According to DFT-r2SCAN, CoGeTe in No. 61 has an effective hole mass parallel to b of 0.48 mₑ, a mh* (∥ a) of 0.74 mₑ and a mh* along c of 1.1 mₑ.